DFT results

monoclinic C15H6F4INO (space group P2_1, no. 4) by HSE → theoretical bandgap energy 3.71 eV
L21 SnPd2Y by PBEsol + spin-orbit coupling → unscreened plasma frequency 4.3 eV, rms electron speed at E_F 0.53 ×10⁶ m/s, ω_log 4.4 meV, ħω̄_2 6.5 meV, λ⟨ω²⟩ 60 meV², energy below which phonons contribute 50% of the EPC constant λ 3.9 meV